DFT results

| compound | symmetry | functional | remark | result |
|---|---|---|---|---|
| amorphous Mg35Si30B27Al8 oxide | - | r²SCAN+rVV10 | a learned potential made the glass | longitudinal sound speed c_L 6.19 km/s; shear-wave velocity V_S 3.46 km/s |
| monoclinic AuLiBr4 | P2_1/c, #14 | r²SCAN+rVV10 | - | principal component of the electric field gradient at the lithium site 0.039 ×10²¹ V/m²; EFG asymmetry parameter η at the Li site 0.96; magnitude of the Li quadrupole coupling constant 0.038 MHz; position of the highest-frequency peak in the lithium NQR spectrum 0.022 MHz |
| monoclinic AgSbS16F6 | C2/c, #15 | HSE06+D3(BJ) | doubtful | m_e* 1.86 m0 |
| monoclinic TbGdCl6 | C2, #5 | HSE06 | 4f levels left out | calculated E_gap 5.7 eV |